formula	symmetry	system	functional	median free path (heat carriers) [nm]	median speed (heat carriers) [km/s]	median lifetime (heat carriers) [ps]
ScWO4	No. 65	calculated at 600 K	r2SCAN+U	14	3.5	3.8